First-principles data

r2SCAN+rVV10 predicts that CoSbTe [P21/c] has a volume per atom of 20.6 A^3/atom.